Computed values

According to PET-OMat-S (machine-learned potential), Be₂CdPbSe₄ (I4̄) has a formation energy per atom of -0.57 eV atom⁻¹. At the r2SCAN+D3(BJ) level, C2H6N4Se2 (P21/c) (at 1.5 GPa) shows a me* of 2.79 m0. At the SevenNet-0 (machine-learned potential) level, kesterite MgCu₂SnSe₄ shows a shear modulus (VRH average) of 13.31 GPa, a Young's modulus (Voigt–Reuss–Hill average) of 36.61 GPa, a single-crystal elastic constant C11 of 60.36 GPa, a single-crystal elastic constant C12 of 43.95 GPa, a single-crystal elastic constant C13 of 43.68 GPa and a single-crystal elastic constant C33 of 58.93 GPa. According to HSE06, interstitial N next to interstitial N in wurtzite GaN (P63mc) (remark: at or just beyond a band edge in HSE06) has a (0/-) level relative to the valence band maximum of 3.20 eV and a (0/-) level's depth below the conduction band minimum of 0.00 eV. According to r2SCAN, a neutral vacant Cr site in Ag₂Cr₂TiSe₆ (P3̄1m) (Cr-rich conditions) has an E_f of 2.83 eV. At the r2SCAN level, Ba₃H₅Br (Cmcm) shows an electric field gradient Vzz at Br of 1.81 ×10²¹ V/m², an EFG asymmetry parameter η at the Br site of 0.67, a magnitude of CQ(Br) of 13.5 MHz and a highest nuclear quadrupole resonance frequency of bromine of 7.22 MHz. According to PET-OMat-S (machine-learned potential), ZrPd₄Au₄ (I4/mmm) has a formation energy per atom of -0.40 eV atom⁻¹. According to HSE06, Cs₃Ce₂ScTe₆ (C2/m) has a computed VBM–CBM gap of 2.01 eV. According to r2SCAN, CsV₂O₄(IO₃)₃ (Ima2) has a mean atomic volume of 15.6 Å^3/atom. According to r2SCAN, Sr₂Zn₃F₁₀ (C2/m) has an energy above the convex hull of 36 meV/atom, a cohesion energy of 4.33 eV atom⁻¹ and a density of 4.93 g cm⁻³. At the r2SCAN level, La2Hf2O7 (Cmc21) shows a dNN(Hf–O) of 2.01 angstrom and a dNN(La–O) of 2.37 angstrom. At the r2SCAN level, YCr2Fe2 (I4/mmm) shows a shortest Fe–Fe distance of 2.31 angstrom, a dNN(Cr–Fe) of 2.40 angstrom and a dNN(Y–Fe) of 3.12 angstrom. At the r2SCAN+rVV10 level, NaCaLaCl₆ (P3̄1c) shows an average Bader volume of Na of 9.8 Å^3, an average Bader volume of Ca of 13.0 Å^3, an average Bader volume of La of 20.9 Å^3 and an average Bader volume of Cl of 35.2 Å^3. According to r2SCAN+rVV10, Ba2CaTe3 (P-3m1) has an rms atomic displacement of barium per Cartesian direction at 0 K of 0.041 angstrom, an rms atomic displacement of calcium per Cartesian direction at 0 K of 0.057 angstrom and an rms atomic displacement of tellurium per Cartesian direction at 0 K of 0.042 angstrom. According to r2SCAN+U, MgMn2Ga2O8 (Imm2) has a formation energy per atom of -2.12 eV atom⁻¹. According to PBEsol, FeCo₂Sb (I4/mmm) has a net spin moment of 1.15 Bohr magnetons per atom.